- Sc2Ru3Al intermetallic (space group Cmmm, #65): r²SCAN+SOC unit cell volume (Z = 2) 183.2 Å³, volume per atom 15.27 Å³
- SrCaCu2 (space group P-6m2): r²SCAN+rVV10 unit cell volume 226.7 Å³, number of formula units Z 2
- MgSc2Pd3 (space group P4/mmm): DFT-PBEsol unit cell volume 101.1 Å³, number of atoms in the cell 6
- Na4SSe (space group P4/mmm, #123): PET-MAD-S 1.6 (machine-learned potential) unit cell volume 146.4 Å³, number of formula units Z 1
- Fe2CoMn3 (space group P2/m): DFT-PBEsol unit cell volume 61.12 Å³, number of formula units Z 1
- Cu4SnSiS6 (space group Cm, #8): MS0 unit cell volume 449.7 Å³, number of formula units Z 2
- Na2ZnSiS4 (space group Pc, #7): DFT-r2SCAN unit cell volume (16 atoms) 354.9 Å³
- Hg2Cd3Se3S2 (space group C222, #21): r²SCAN+rVV10 unit cell volume 1089 Å³, number of formula units Z 4